Computed values

| compound | space group | functional | result |
|---|---|---|---|
| ordered SrSn$_{0.25}$Si$_{0.75}$ | Pmm2, No. 25 | PBEsol | product of λ and the phonons' mean square energy 92 meV²; logarithmic mean energy of the phonons that couple 16.0 meV |
| PdAu2 | Immm | r2SCAN | product of λ and the phonons' mean square energy 16 meV²; logarithmic mean energy of the phonons that couple in r2SCAN 11.5 meV |
| ZrBeGe | P6$_3$/mmc, No. 194 | PBEsol | product of λ and the phonons' mean square energy 119 meV²; logarithmic mean energy of the phonons that couple 26.1 meV |
| Sc$_2$N | R$\bar{3}$m, No. 166 | PBEsol | product of λ and the phonons' mean square energy 471 meV²; logarithmic mean energy of the phonons that couple 33.5 meV |